Crystal, Method, Remark, Result
"orthorhombic Ag3Sn(100) on face-centered cubic Au(100), fit 4", r2SCAN+rVV10, -, ideal work of separation 2.18 J/m^2; closest atomic contact across the interface 2.67 Å; work function difference (Ag3Sn minus Au) -0.609 eV
orthorhombic LiB3O5(100) on rhombohedral Ba3W2O9(01-12), r2SCAN+rVV10, -, ideal work of separation 0.636 J/m^2; closest atomic contact across the interface 1.52 Å; interfacial dipole energy 1.25 eV
CuAu-type NbIr(110) on anti-ThCr2Si2-type La2BiO2(103), r2SCAN+rVV10, -, ideal work of separation 2.34 J/m^2; closest atomic contact across the interface 2.00 Å; work function difference (NbIr minus La2BiO2) 0.85 eV
cubic SrPd2(100) on cubic NaBr(100), r2SCAN+rVV10, this method failed a lab check: work of separation, ideal work of separation 0.52 J/m^2
hexagonal CdSe(10-10) on cubic CsPbF3(100), r2SCAN+rVV10, -, ideal work of separation 0.317 J/m^2; closest atomic contact across the interface 2.17 Å; interfacial dipole energy 1.26 eV
cubic ZrO2(110) on cubic ZnSe(110), r2SCAN+rVV10, -, ideal work of separation 0.627 J/m^2; closest atomic contact across the interface 1.90 Å; interfacial dipole energy -0.940 eV
cubic Pd3Sn(110) on distorted antiperovskite Ca3AsN(100), r2SCAN+rVV10, this method failed a lab check: work of separation, ideal work of separation 2.35 J/m^2
bct In(001) on monoclinic Ag2SiS3(001), r2SCAN+rVV10, this method failed a lab check: work of separation, ideal work of separation 0.613 J/m^2
Fm-3m YSb(100) on Imma Zn2SnO4(001) [spinel (100)], r2SCAN+rVV10, this method failed a lab check: work of separation, ideal work of separation 1.18 J/m^2
tetragonal InGaP2(100) [zincblende (110)] on cubic CdS(110), r2SCAN+rVV10, -, work of separation W_sep 1.45 J/m^2; minimum atom–atom separation across the interface 2.36 Å; dipole at the interface 0.11 eV
bixbyite Tm2O3(110) on cubic antiperovskite Sr3BiN(110), r2SCAN+rVV10, -, ideal work of separation 0.95 J/m^2; closest atomic contact across the interface 2.39 Å; interfacial dipole energy -0.22 eV
"I-42d AgAlS2(101) on I-42d ZnGeP2(101), fit 3", r2SCAN+rVV10, -, work of separation W_sep 1.24 J/m^2; minimum atom–atom separation across the interface 2.24 Å; dipole at the interface 0.69 eV
rhombohedral Ti5Al2C3(0001) on cubic PbS(111), r2SCAN+rVV10, this method failed a lab check: work of separation, ideal work of separation 3.47 J/m^2
rhombohedral Ca2PI(10-14) on tetragonal LaOBr(001), r2SCAN+rVV10, -, ideal work of separation 0.21 J/m^2; closest atomic contact across the interface 3.50 Å; interfacial dipole energy 0.19 eV
TiN(001) on ZrO2-ended BaZrO3(001) (cubic perovskite structure), r2SCAN+rVV10, this method failed a lab check: a work of adhesion's change between two substrates, ideal work of separation 0.900 J/m^2; interfacial work of adhesion (bounded above by 2γ of the metal) 0.902 J/m^2; equilibrium contact angle 120 °
I-42d CuInTe2(110) on I-42d AgGaTe2(110), r2SCAN+rVV10, -, work of separation W_sep 0.86 J/m^2; minimum atom–atom separation across the interface 2.58 Å; dipole at the interface -0.08 eV